Sr4Bi2O (I4/mmm), electrons by r²SCAN + spin-orbit coupling (remark: The undoped crystal's own electrons and holes change the coefficient by 10 μV/K or more up to 10¹⁸ per cm³ at 900 K, and the second set's often at heavier doping and lower temperature too. Those values hang on the gap, and on giving electrons and holes the same relaxation time. r2SCAN usually makes a gap too narrow. HSE06 gives these bands a gap of 0.86 eV) => peak relaxation-time-normalized power factor at room temperature with S at least 100 μV K⁻¹ in absolute value 2.5 ×10¹⁰ W/(m K² s), peak relaxation-time-normalized power factor at 600 K with S at least 100 μV K⁻¹ in absolute value 7.7 ×10¹⁰ W/(m K² s), peak relaxation-time-normalized power factor at 900 K with S at least 100 μV K⁻¹ in absolute value 22 ×10¹⁰ W/(m K² s)
Mg5CdS6 (C2/m), holes by r²SCAN + spin-orbit coupling => highest power factor normalised by the relaxation time at room temperature 25 ×10¹⁰ W/(m K² s), highest power factor normalised by the relaxation time at 600 K 50 ×10¹⁰ W/(m K² s), highest power factor normalised by the relaxation time at 900 K 69 ×10¹⁰ W/(m K² s)
monoclinic CaBi2O4 (C2/c, #15), hole transport by r²SCAN + spin-orbit coupling (remark: The holes are so heavy that they may hop rather than move in bands, which the calculation assumes) => highest power factor normalised by the relaxation time at room temperature 3.7 ×10¹⁰ W/(m K² s), highest power factor normalised by the relaxation time at 600 K 4.2 ×10¹⁰ W/(m K² s), highest power factor normalised by the relaxation time at 900 K 4.5 ×10¹⁰ W/(m K² s)
Ca5ZnO6 (C2/m), holes by HSE06 + spin-orbit coupling => highest power factor normalised by the relaxation time at room temperature 28 ×10¹⁰ W/(m K² s), highest power factor normalised by the relaxation time at 600 K 37 ×10¹⁰ W/(m K² s), highest power factor normalised by the relaxation time at 900 K 39 ×10¹⁰ W/(m K² s)
orthorhombic Cu2SnSeS2 (Cmc21, #36), conduction-band electrons by HSE06 + spin-orbit coupling => peak relaxation-time-normalized power factor at room temperature with S at least 100 μV K⁻¹ in absolute value 1.2 ×10¹⁰ W/(m K² s), peak relaxation-time-normalized power factor at 600 K with S at least 100 μV K⁻¹ in absolute value 3.9 ×10¹⁰ W/(m K² s)
BiRhSe (P213), holes by r²SCAN + spin-orbit coupling (remark: The undoped crystal's own electrons and holes change the coefficient by 10 μV/K or more up to 10¹⁸ per cm³ at 300 K, up to 10¹⁹ at 600 K and up to 10²⁰ at 900 K, and the second set's often at heavier doping and lower temperature too. Those values hang on the gap, and on giving electrons and holes the same relaxation time. r2SCAN usually makes a gap too narrow. HSE06 gives these bands a gap of 0.54 eV) => highest power factor normalised by the relaxation time at room temperature 15 ×10¹⁰ W/(m K² s), highest power factor normalised by the relaxation time at 600 K 39 ×10¹⁰ W/(m K² s), highest power factor normalised by the relaxation time at 900 K 52 ×10¹⁰ W/(m K² s)
monoclinic Bi2Te2S (P21/m, #11), hole transport by r²SCAN + spin-orbit coupling (remark: The undoped crystal's own electrons and holes change the coefficient by 10 μV/K or more up to 10¹⁹ per cm³ at 300 K, up to 10²⁰ at 600 K and up to 10²¹ at 900 K, and the second set's often at heavier doping and lower temperature too. Those values, of which some even have their sign reversed, hang on the gap, and on giving electrons and holes the same relaxation time. r2SCAN usually makes a gap too narrow. HSE06 gives these bands a gap of 0.18 eV) => highest power factor normalised by the relaxation time at room temperature 17 ×10¹⁰ W/(m K² s), highest power factor normalised by the relaxation time at 600 K 24 ×10¹⁰ W/(m K² s), highest power factor normalised by the relaxation time at 900 K 25 ×10¹⁰ W/(m K² s)
tetragonal BaCuSeF (P4/nmm, #129), conduction-band electrons by r²SCAN + spin-orbit coupling => peak relaxation-time-normalized power factor at 900 K with S at least 100 μV K⁻¹ in absolute value 21 ×10¹⁰ W/(m K² s)